{"compound": "Ca2SnSiAs4", "space_group": "I-4", "method": "r²SCAN+rVV10", "cell volume V [Å³]": 418.2, "number of atoms in the cell": 16}
{"compound": "Mg7Sn", "space_group": "Fm-3m", "method": "SOGGA", "conventional cell volume (Z = 4) [Å³]": 716.7}
{"compound": "Cu", "space_group": "Fm-3m, no. 225", "method": "revPBE+D3", "unit-cell volume [Å³]": 43.96, "number of atoms in the cell": 4}
{"compound": "CuK5Sb2", "space_group": "R-3m, no. 166", "method": "DFT-HSE06", "conventional cell volume (hexagonal axes) [Å³]": 871.5, "number of formula units Z": 3, "volume per atom [Å³]": 36.31}